r²SCAN+rVV10 predicts that Ce3NaRb3Se8 [R-3m] has a nearest-neighbour bond length d(Ce–Se) of 2.83 Å, a nearest-neighbour bond length d(Na–Se) of 3.03 Å and a nearest-neighbour bond length d(Rb–Se) of 3.40 Å.
r2SCAN gives C4RhSr3 [C2/m] a NN C–C separation of 1.29 Å, a nearest-neighbour bond length d(Rh–C) of 2.00 Å and a nearest-neighbour bond length d(Sr–C) of 2.70 Å.
r2SCAN predicts that Pt2U [Cmcm] has a NN Pt–Pt separation of 2.85 Å and a nearest-neighbour bond length d(U–Pt) of 2.85 Å.
r²SCAN+U gives cobalt pyroarsenate (Co2As2O7) [Cm] a nearest-neighbour bond length d(As–O) of 1.67 Å and a nearest-neighbour bond length d(Co–O) of 2.04 Å.
r2SCAN predicts that MgPd6Pt [Fm-3m] has a nearest-neighbour bond length d(Mg–Pd) of 2.77 Å and a nearest-neighbour bond length d(Pd–Pt) of 2.77 Å.
r2SCAN predicts that InNb3V8 [P3m1] has a NN V–V separation of 2.48 Å, a nearest-neighbour bond length d(Nb–V) of 2.91 Å and a nearest-neighbour bond length d(V–In) of 2.97 Å.
r2SCAN gives Al8MoSc3 [R3m] a NN Al–Al separation of 2.59 Å, a nearest-neighbour bond length d(Sc–Al) of 3.00 Å and a nearest-neighbour bond length d(Mo–Al) of 3.03 Å.
r2SCAN predicts that Ag4F3Se [I4/mmm] has a nearest-neighbour bond length d(Ag–F) of 2.30 Å and a nearest-neighbour bond length d(Ag–Se) of 2.57 Å.
r2SCAN predicts that BiGa5Mg6 [Cmmm] has a NN Ga–Ga separation of 2.81 Å, a nearest-neighbour bond length d(Mg–Ga) of 2.90 Å and a nearest-neighbour bond length d(Mg–Bi) of 3.12 Å.
r2SCAN predicts that Co3La2Sn [R-3m] has a NN Co–Co separation of 2.71 Å, a nearest-neighbour bond length d(Co–Sn) of 2.84 Å and a nearest-neighbour bond length d(La–Co) of 3.13 Å.
r²SCAN+rVV10 predicts that RbGeCl5 [Imm2] has a nearest-neighbour bond length d(Ge–Cl) of 2.17 Å and a nearest-neighbour bond length d(Rb–Cl) of 3.28 Å.
r2SCAN predicts that Na2Li(NH2)3 [P42/m] has a nearest-neighbour bond length d(N–H) of 1.02 Å, a nearest-neighbour bond length d(Li–N) of 2.01 Å and a nearest-neighbour bond length d(Na–N) of 2.51 Å.
r2SCAN predicts that RbK2AuO2 [Pnnm] has a nearest-neighbour bond length d(Au–O) of 2.01 Å, a nearest-neighbour bond length d(K–O) of 2.54 Å and a nearest-neighbour bond length d(Rb–O) of 2.99 Å.
r2SCAN gives F6Fr2InK [Fm-3m] a nearest-neighbour bond length d(In–F) of 2.09 Å, a nearest-neighbour bond length d(K–F) of 2.58 Å and a nearest-neighbour bond length d(Fr–F) of 3.31 Å.
r2SCAN gives Cs2F5Yb [C2/m] a nearest-neighbour bond length d(Yb–F) of 2.10 Å and a nearest-neighbour bond length d(Cs–F) of 2.98 Å.
r2SCAN gives La6NSi2 [P2_1/c] a nearest-neighbour bond length d(La–N) of 2.56 Å and a nearest-neighbour bond length d(La–Si) of 3.08 Å.
r²SCAN+rVV10 predicts that Li(O2)4 [R-3m] has a NN O–O separation of 1.20 Å and a nearest-neighbour bond length d(Li–O) of 2.07 Å.
r2SCAN predicts that LaY2In6 [P6/mmm] has a NN In–In separation of 2.82 Å, a nearest-neighbour bond length d(Y–In) of 3.40 Å and a nearest-neighbour bond length d(La–In) of 3.43 Å.
r2SCAN gives HfMoV2 [Immm] a nearest-neighbour bond length d(V–Mo) of 2.58 Å and a nearest-neighbour bond length d(Hf–Mo) of 2.82 Å.
r2SCAN predicts that Cr3Ni12Zn [P4/mmm] has a NN Ni–Ni separation of 2.48 Å, a nearest-neighbour bond length d(Cr–Ni) of 2.49 Å and a nearest-neighbour bond length d(Ni–Zn) of 2.49 Å.
r2SCAN gives Ag2CaF8Ga [P2/m] a nearest-neighbour bond length d(Ga–F) of 1.90 Å, a nearest-neighbour bond length d(Ag–F) of 2.21 Å and a nearest-neighbour bond length d(Ca–F) of 2.23 Å.
r²SCAN+rVV10 gives Ba6Ge2NO [Fm-3m] a nearest-neighbour bond length d(Ba–N) of 2.68 Å, a nearest-neighbour bond length d(Ba–O) of 2.71 Å and a nearest-neighbour bond length d(Ba–Ge) of 3.81 Å.
r²SCAN+rVV10 predicts that ClO2SbZn [P2_1/m] has a nearest-neighbour bond length d(Sb–O) of 2.02 Å, a nearest-neighbour bond length d(Zn–O) of 2.02 Å and a nearest-neighbour bond length d(Zn–Cl) of 2.26 Å.
r²SCAN+rVV10 predicts that Hg2SSe2Tl2 [P-1] has a nearest-neighbour bond length d(Hg–S) of 2.55 Å, a nearest-neighbour bond length d(Hg–Se) of 2.59 Å and a nearest-neighbour bond length d(Tl–S) of 2.95 Å.